First-principles data

NiTa2S4 (P-3m1), atomically thin sheet, 2L by rVV10 -> energy of cleavage 0.49 J m-2
gray As, atomically thin sheet, 4L by DFT (LDA) -> energy of cleavage 0.65 J m-2
Sn2Te2Se (R-3m), atomically thin sheet, 1 layer thick by rVV10 -> energy of cleavage 0.49 J m-2
UO2F2 (R-3m), atomically thin sheet, 2L by r²SCAN+D3(BJ) -> energy of cleavage 0.21 J m-2
Zr2HfS3Se3 (R3), atomically thin sheet, 3L by PET-OMAD-S+D3(BJ) (machine-learned potential) -> energy of cleavage 0.75 J m-2
MnGeSe4 (P2/m), atomically thin sheet, 1 layer thick by rVV10 -> energy of cleavage 0.40 J m-2
ScHCl (R-3m), atomically thin sheet, 1 layer thick by vdW-DF-C09 -> energy of cleavage 0.34 J m-2
SnZrHfS6 (R3), atomically thin sheet, 2L by SevenNet-l3i5+D3(BJ) (machine-learned potential) -> energy of cleavage 0.37 J m-2
Nb2Mo2O11 (R-3m), sheet, 2 layers by MACE-MPA-0+D3(BJ) (machine-learned potential) -> energy of cleavage 0.50 J m-2
Sb2SeTe2 (P2/m), atomically thin sheet, 2L by rVV10 -> energy of cleavage 0.42 J m-2
Ga5In3Se4S4 (Pm), atomically thin sheet, 2L by rVV10 -> energy of cleavage 0.32 J m-2
Sc2CF2 (P-3m1), atomically thin sheet, 1 layer thick by PET-MAD-S 1.6+D3(BJ) (machine-learned potential) -> energy of cleavage 0.58 J m-2